DFT results

formula	space group	method	result	experiment
Zr3Fe2Ir	P4/mmm, no. 123	r²SCAN	formation energy relative to the convex hull 128 meV/atom; cohesive energy Ec 5.94 eV per atom; electronic DOS g(EF) 0.61 per eV per atom; unrenormalised electronic heat capacity coefficient 8.58 mJ/(mol K²); mass density 9.45 g/cm³; formation energy with SOC -0.352 eV per atom	-
Tl2U2ZrSe6	C2/m	r2SCAN+rVV10	formation energy relative to the convex hull 36 meV/atom; cohesive energy Ec 4.82 eV per atom; electronic DOS g(EF) 0.07 per eV per atom; unrenormalised electronic heat capacity coefficient 1.8 mJ/(mol K²); mass density 7.21 g/cm³; formation energy with SOC -1.245 eV per atom	-
ScNiIr2B	P4/mmm, no. 123	r²SCAN	formation energy relative to the convex hull 62 meV/atom; cohesive energy Ec 6.51 eV per atom; electronic DOS g(EF) 0.12 per eV per atom; unrenormalised electronic heat capacity coefficient 1.35 mJ/(mol K²); mass density 12.54 g/cm³; formation energy with SOC -0.661 eV per atom	-
ScIrPtZn	Pmmm, no. 47	r²SCAN	formation energy relative to the convex hull 0.0 meV/atom; cohesive energy Ec 5.47 eV per atom; electronic DOS g(EF) 0.18 per eV per atom; unrenormalised electronic heat capacity coefficient 1.72 mJ/(mol K²); mass density 13.58 g/cm³; formation energy with SOC -0.873 eV per atom	-
Ca2YZn4Ge4	Immm, no. 71	r²SCAN	formation energy relative to the convex hull 22 meV/atom; cohesive energy Ec 3.24 eV per atom; electronic DOS g(EF) 0.30 per eV per atom; unrenormalised electronic heat capacity coefficient 7.8 mJ/(mol K²); mass density 5.47 g/cm³	-
Nb3V	Cmcm, no. 63	r²SCAN	formation energy relative to the convex hull 58 meV/atom; cohesive energy Ec 5.96 eV per atom; electronic DOS g(EF) 1.09 per eV per atom; unrenormalised electronic heat capacity coefficient 10.28 mJ/(mol K²); mass density 7.98 g/cm³	Nb0.75V0.25 (alloy, Im-3m): Sommerfeld coefficient 7.65 mJ/(mol K²)
La4Bi2PTe	P2/m, no. 10	r2SCAN+rVV10	formation energy relative to the convex hull 51 meV/atom; cohesive energy Ec 5.07 eV per atom; electronic DOS g(EF) 0.31 per eV per atom; unrenormalised electronic heat capacity coefficient 5.84 mJ/(mol K²); mass density 7.05 g/cm³; formation energy with SOC -1.554 eV per atom	-
WPd7	I4/mmm	r²SCAN	formation energy relative to the convex hull 48 meV/atom; cohesive energy Ec 4.64 eV per atom; electronic DOS g(EF) 0.74 per eV per atom; unrenormalised electronic heat capacity coefficient 13.84 mJ/(mol K²); mass density 12.94 g/cm³; formation energy with SOC -0.055 eV per atom	-
La7Fe4C9	C2/m, no. 12	r²SCAN	formation energy relative to the convex hull 0.0 meV/atom; cohesive energy Ec 5.99 eV per atom; electronic DOS g(EF) 0.22 per eV per atom; unrenormalised electronic heat capacity coefficient 10.6 mJ/(mol K²); mass density 6.34 g/cm³	-
MgRh2Ga2	P4/mbm, no. 127	r²SCAN	formation energy relative to the convex hull 43 meV/atom; cohesive energy Ec 4.31 eV per atom; electronic DOS g(EF) 0.26 per eV per atom; unrenormalised electronic heat capacity coefficient 3.05 mJ/(mol K²); mass density 8.18 g/cm³	-
Sr2Pd3Bi5	Cmc2_1, no. 36	r2SCAN+rVV10	formation energy relative to the convex hull 39 meV/atom; cohesive energy Ec 3.56 eV per atom; electronic DOS g(EF) 0.35 per eV per atom; unrenormalised electronic heat capacity coefficient 8.2 mJ/(mol K²); mass density 9.88 g/cm³; formation energy with SOC -0.539 eV per atom	-
Ti4Ta4W3	C2/m	r²SCAN	formation energy relative to the convex hull 52 meV/atom; cohesive energy Ec 6.78 eV per atom; electronic DOS g(EF) 0.89 per eV per atom; unrenormalised electronic heat capacity coefficient 23.1 mJ/(mol K²); mass density 13.05 g/cm³; formation energy with SOC -0.005 eV per atom	-